Simulation summary

| Compound | Symmetry | Functional | Cell volume V (Z = 8) [Å³] |
|---|---|---|---|
| Mo2Nb | Fd-3m, cubic | SevenNet-l3i5 (machine-learned potential) | 416.4 |